Computed values

## MgCdTe2 in P-4m2, #115
DFT-PBE results
volume of the conventional unit cell: 140.4 Å³
number of formula units Z: 1
volume per atom: 35.10 Å³

## ZnP2 in Pna2_1, #33
DFT-r2SCAN results
volume of the conventional unit cell (12 atoms): 235.8 Å³

## Ta3Nb3W4Mo4 in Cmmm
PET-OMat-S (machine-learned potential) results
volume of the conventional unit cell: 472.2 Å³
number of atoms in the cell: 28
volume per atom: 16.86 Å³

## TaW2Mo5 in P4/mmm
DFT-r2SCAN results
volume of the conventional unit cell (Z = 2): 254.8 Å³
volume per atom: 15.93 Å³

## WSiGe in P3_212, #153
r2SCAN+D3(BJ)-ATM results
unit cell volume (9 atoms): 126.5 Å³
volume per atom: 14.05 Å³

## In2AgZn in Fm-3m
DFT-PBE results
unit cell volume (Z = 4): 351.9 Å³
volume per atom: 22.00 Å³

## SrRu2GeAs in I4mm, #107
PET-OMat-S (machine-learned potential) results
volume of the unit cell (Z = 2): 197.1 Å³

## cristobalite-type GaPO4 in C222_1, #20
AM05 results
unit cell volume (24 atoms): 356.5 Å³